FrUTaO6 (P4122) by r2SCAN meta-GGA → net magnetic moment 0.00 μB per formula unit
WSn8Pt7S8 (P1) by r2SCAN meta-GGA → net magnetic moment 0.00 μB per formula unit
CuPd3Mg4 (Im-3m) by r2SCAN meta-GGA → net magnetic moment 0.00 μB per formula unit
Zn2CoY3 (P4/mmm) by DFT (PBEsol) → net magnetic moment 0.47 μB per formula unit